DFT results

* KF3 [No. 140]: vdW-DF3-opt2 cell volume V 249.1 Å³, number of formula units Z 4
* Mo4AlSn [I422]: r²SCAN cell volume V 203.1 Å³, number of formula units Z 2, volume per atom 16.92 Å³
* Mg4ZnGa [P4/mmm]: r²SCAN cell volume V 117.7 Å³, number of formula units Z 1
* K2HgSe2 [No. 139]: r²SCAN cell volume V 379.5 Å³, number of formula units Z 2
* ordered W0.5Mo0.5 [No. 166]: PET-OMat-S (machine-learned potential) cell volume V (hexagonal axes, 6 atoms) 98.68 Å³
* Tl2Pd3S4 [Fmmm]: r²SCAN cell volume V (Z = 4) 817.2 Å³
* Ni3Cu [Cmmm]: GGA-PBE cell volume V (Z = 2) 89.78 Å³
* beta-magnesium molybdate: HSE06+D3 (remark: D3 may have made this false) cell volume V (Z = 8) 626.4 Å³